Computed values

* orthorhombic Mg$_{14}$CrCu (space group #38): DFT (r2SCAN) PDOS(E$_{F}$) of chromium 3d orbitals per eV per atom of Cr 0.32, PDOS(E$_{F}$) of copper 3d orbitals per eV per atom of Cu 0.052
* Zr2RhGe (space group Pmc21): DFT (r2SCAN) PDOS(E$_{F}$) of zirconium 4d orbitals per eV per atom of Zr 1.06, PDOS(E$_{F}$) of rhodium 4d orbitals per eV per atom of Rh 0.61, PDOS(E$_{F}$) of germanium 4s orbitals per eV per atom of Ge 0.012, PDOS(E$_{F}$) of germanium 4p orbitals per eV per atom of Ge 0.17
* tetragonal Y$_{3}$Rh$_{4}$B$_{4}$C$_{3}$ (space group #139): DFT (r2SCAN) PDOS(E$_{F}$) of yttrium 4d orbitals per eV per atom of Y 0.19, PDOS(E$_{F}$) of rhodium 4d orbitals per eV per atom of Rh 0.58, PDOS(E$_{F}$) of boron 2p orbitals per eV per atom of B 0.13, PDOS(E$_{F}$) of carbon 2p orbitals per eV per atom of C 0.30
* cubic BaSrPdAu (space group #216): DFT (r2SCAN) PDOS(E$_{F}$) of barium 5d orbitals per eV per atom of Ba 0.95, PDOS(E$_{F}$) of strontium 4d orbitals per eV per atom of Sr 0.50, PDOS(E$_{F}$) of palladium 4d orbitals per eV per atom of Pd 0.10, PDOS(E$_{F}$) of gold 5d orbitals per eV per atom of Au 0.038
* rhombohedral Fe$_{2}$Co$_{4}$GaSi (space group #166): DFT (r2SCAN) PDOS(E$_{F}$) of iron 3d orbitals per eV per atom of Fe 0.068, PDOS(E$_{F}$) of cobalt 3d orbitals per eV per atom of Co 0.13, PDOS(E$_{F}$) of gallium 4s orbitals per eV per atom of Ga 0.031, PDOS(E$_{F}$) of gallium 4p orbitals per eV per atom of Ga 0.17, PDOS(E$_{F}$) of silicon 3p orbitals per eV per atom of Si 0.20
* CaCu2Ga5 (space group Immm): DFT (r2SCAN) PDOS(E$_{F}$) of calcium 3d orbitals per eV per atom of Ca 0.22, PDOS(E$_{F}$) of copper 3d orbitals per eV per atom of Cu 0.084, PDOS(E$_{F}$) of gallium 4s orbitals per eV per atom of Ga 0.071, PDOS(E$_{F}$) of gallium 4p orbitals per eV per atom of Ga 0.23
* cubic Sc$_{3}$ZnN (space group #221): DFT (r2SCAN) PDOS(E$_{F}$) of scandium 3d orbitals per eV per atom of Sc 0.34, PDOS(E$_{F}$) of zinc 3d orbitals per eV per atom of Zn 0.008, PDOS(E$_{F}$) of nitrogen 2p orbitals per eV per atom of N 0.006
* orthorhombic Zr$_{5}$Pt (space group #65): DFT (r2SCAN) PDOS(E$_{F}$) of zirconium 4d orbitals per eV per atom of Zr 0.85, PDOS(E$_{F}$) of platinum 5d orbitals per eV per atom of Pt 0.18
* Zr2IrAl3 (space group P63/mmc): DFT (r2SCAN) PDOS(E$_{F}$) of zirconium 4d orbitals per eV per atom of Zr 0.89, PDOS(E$_{F}$) of iridium 5d orbitals per eV per atom of Ir 0.58, PDOS(E$_{F}$) of aluminum 3p orbitals per eV per atom of Al 0.18
* NiNb4Se8 (space group P63/mmc): DFT (r2SCAN) PDOS(E$_{F}$) of nickel 3d orbitals per eV per atom of Ni 0.35, PDOS(E$_{F}$) of niobium 4d orbitals per eV per atom of Nb 0.69, PDOS(E$_{F}$) of selenium 4p orbitals per eV per atom of Se 0.11
* tetragonal Sc$_{5}$NbZn$_{4}$ (space group #123): DFT (r2SCAN) PDOS(E$_{F}$) of scandium 3d orbitals per eV per atom of Sc 1.08, PDOS(E$_{F}$) of niobium 4d orbitals per eV per atom of Nb 1.04, PDOS(E$_{F}$) of zinc 3d orbitals per eV per atom of Zn 0.021
* orthorhombic FePd$_{4}$Pt$_{3}$ (space group #59): DFT (r2SCAN) PDOS(E$_{F}$) of iron 3d orbitals per eV per atom of Fe 0.51, PDOS(E$_{F}$) of palladium 4d orbitals per eV per atom of Pd 0.66, PDOS(E$_{F}$) of platinum 5d orbitals per eV per atom of Pt 0.82
* ScAgGa2 (space group Cmcm): DFT (r2SCAN) PDOS(E$_{F}$) of scandium 3d orbitals per eV per atom of Sc 0.80, PDOS(E$_{F}$) of silver 4d orbitals per eV per atom of Ag 0.085, PDOS(E$_{F}$) of gallium 4s orbitals per eV per atom of Ga 0.053, PDOS(E$_{F}$) of gallium 4p orbitals per eV per atom of Ga 0.24
* orthorhombic Y$_{2}$Ni$_{9}$In (space group #65): DFT (r2SCAN) PDOS(E$_{F}$) of yttrium 4d orbitals per eV per atom of Y 0.33, PDOS(E$_{F}$) of nickel 3d orbitals per eV per atom of Ni 0.75, PDOS(E$_{F}$) of indium 5s orbitals per eV per atom of In 0.044, PDOS(E$_{F}$) of indium 5p orbitals per eV per atom of In 0.34
* tetragonal Zr$_{2}$AuIn (space group #123): DFT (r2SCAN) PDOS(E$_{F}$) of zirconium 4d orbitals per eV per atom of Zr 1.13, PDOS(E$_{F}$) of gold 5d orbitals per eV per atom of Au 0.12, PDOS(E$_{F}$) of indium 5s orbitals per eV per atom of In 0.024, PDOS(E$_{F}$) of indium 5p orbitals per eV per atom of In 0.18
* orthorhombic Mg$_{2}$Co (space group #70): DFT (r2SCAN) PDOS(E$_{F}$) of cobalt 3d orbitals per eV per atom of Co 0.32
* YMo6Se8 (space group R-3): DFT (r2SCAN) PDOS(E$_{F}$) of yttrium 4d orbitals per eV per atom of Y 0.21, PDOS(E$_{F}$) of molybdenum 4d orbitals per eV per atom of Mo 0.82, PDOS(E$_{F}$) of selenium 4p orbitals per eV per atom of Se 0.27
* Sr2NiCu6Zn (space group C2/m): DFT (r2SCAN) PDOS(E$_{F}$) of strontium 4d orbitals per eV per atom of Sr 0.49, PDOS(E$_{F}$) of nickel 3d orbitals per eV per atom of Ni 0.70, PDOS(E$_{F}$) of copper 3d orbitals per eV per atom of Cu 0.11, PDOS(E$_{F}$) of zinc 3d orbitals per eV per atom of Zn 0.008
* orthorhombic Ca$_{2}$CoRh$_{4}$B$_{4}$ (space group #69): DFT (r2SCAN) PDOS(E$_{F}$) of calcium 3d orbitals per eV per atom of Ca 0.14, PDOS(E$_{F}$) of cobalt 3d orbitals per eV per atom of Co 0.69, PDOS(E$_{F}$) of rhodium 4d orbitals per eV per atom of Rh 0.32, PDOS(E$_{F}$) of boron 2p orbitals per eV per atom of B 0.29
* hexagonal Ni$_{2}$HfSn (space group #194): DFT (r2SCAN) PDOS(E$_{F}$) of nickel 3d orbitals per eV per atom of Ni 0.71, PDOS(E$_{F}$) of hafnium 5d orbitals per eV per atom of Hf 0.86, PDOS(E$_{F}$) of tin 5s orbitals per eV per atom of Sn 0.013, PDOS(E$_{F}$) of tin 5p orbitals per eV per atom of Sn 0.40
* Sr3Ir2In3 (space group Cmcm): DFT (r2SCAN) PDOS(E$_{F}$) of strontium 4d orbitals per eV per atom of Sr 0.48, PDOS(E$_{F}$) of iridium 5d orbitals per eV per atom of Ir 0.65, PDOS(E$_{F}$) of indium 5s orbitals per eV per atom of In 0.045, PDOS(E$_{F}$) of indium 5p orbitals per eV per atom of In 0.71
* orthorhombic SrGeBi (space group #63): r2SCAN+rVV10 PDOS(E$_{F}$) of strontium 4d orbitals per eV per atom of Sr 0.29, PDOS(E$_{F}$) of germanium 4s orbitals per eV per atom of Ge 0.034, PDOS(E$_{F}$) of germanium 4p orbitals per eV per atom of Ge 0.35, PDOS(E$_{F}$) of bismuth 6s orbitals per eV per atom of Bi 0.040, PDOS(E$_{F}$) of bismuth 6p orbitals per eV per atom of Bi 0.41
* cubic ScPdGa$_{3}$ (space group #221): DFT (r2SCAN) PDOS(E$_{F}$) of scandium 3d orbitals per eV per atom of Sc 0.77, PDOS(E$_{F}$) of palladium 4d orbitals per eV per atom of Pd 0.31, PDOS(E$_{F}$) of gallium 4s orbitals per eV per atom of Ga 0.046, PDOS(E$_{F}$) of gallium 4p orbitals per eV per atom of Ga 0.25
* La2Cu4SnGe3 (space group P-4m2): DFT (r2SCAN) PDOS(E$_{F}$) of lanthanum 5d orbitals per eV per atom of La 0.48, PDOS(E$_{F}$) of lanthanum 4f orbitals per eV per atom of La 0.093, PDOS(E$_{F}$) of copper 3d orbitals per eV per atom of Cu 0.14, PDOS(E$_{F}$) of tin 5s orbitals per eV per atom of Sn 0.070, PDOS(E$_{F}$) of tin 5p orbitals per eV per atom of Sn 0.33, PDOS(E$_{F}$) of germanium 4s orbitals per eV per atom of Ge 0.039
* orthorhombic Ta$_{6}$NbW$_{5}$ (space group #71): DFT (r2SCAN) PDOS(E$_{F}$) of tantalum 5d orbitals per eV per atom of Ta 0.60, PDOS(E$_{F}$) of niobium 4d orbitals per eV per atom of Nb 1.22, PDOS(E$_{F}$) of tungsten 5d orbitals per eV per atom of W 0.76
* tetragonal YSc$_{3}$Mg$_{4}$ (space group #123): DFT (r2SCAN) PDOS(E$_{F}$) of yttrium 4d orbitals per eV per atom of Y 1.28, PDOS(E$_{F}$) of scandium 3d orbitals per eV per atom of Sc 1.50
* triclinic Zr$_{2}$NiAl (space group #2): DFT (r2SCAN) PDOS(E$_{F}$) of zirconium 4d orbitals per eV per atom of Zr 0.94, PDOS(E$_{F}$) of nickel 3d orbitals per eV per atom of Ni 0.35, PDOS(E$_{F}$) of aluminum 3p orbitals per eV per atom of Al 0.36
* SrMg8Ga4 (space group I4/mmm): DFT (r2SCAN) PDOS(E$_{F}$) of strontium 4d orbitals per eV per atom of Sr 0.53, PDOS(E$_{F}$) of gallium 4s orbitals per eV per atom of Ga 0.092, PDOS(E$_{F}$) of gallium 4p orbitals per eV per atom of Ga 0.39
* V2Rh5Si (space group Pbam): DFT (r2SCAN) PDOS(E$_{F}$) of vanadium 3d orbitals per eV per atom of V 1.44, PDOS(E$_{F}$) of rhodium 4d orbitals per eV per atom of Rh 0.57, PDOS(E$_{F}$) of silicon 3p orbitals per eV per atom of Si 0.093
* orthorhombic LaCu$_{5}$Zn$_{7}$ (space group #44): DFT (r2SCAN) PDOS(E$_{F}$) of lanthanum 5d orbitals per eV per atom of La 1.74, PDOS(E$_{F}$) of lanthanum 4f orbitals per eV per atom of La 0.10, PDOS(E$_{F}$) of copper 3d orbitals per eV per atom of Cu 0.13, PDOS(E$_{F}$) of zinc 3d orbitals per eV per atom of Zn 0.010
* tetragonal Li$_{4}$Tl$_{3}$Sn (space group #139): DFT (r2SCAN) PDOS(E$_{F}$) of thallium 6s orbitals per eV per atom of Tl 0.069, PDOS(E$_{F}$) of thallium 6p orbitals per eV per atom of Tl 0.44, PDOS(E$_{F}$) of tin 5s orbitals per eV per atom of Sn 0.057, PDOS(E$_{F}$) of tin 5p orbitals per eV per atom of Sn 0.36
* hexagonal Mg$_{7}$Zr (space group #187): DFT (r2SCAN) PDOS(E$_{F}$) of zirconium 4d orbitals per eV per atom of Zr 2.00